Calculated properties

Rb₂ScInI₄Br₂ (P1̄) was studied in DFT-PBEsol, where its volume of the unit cell equals 400.9 Å³ and its number of atoms in the cell equals 10.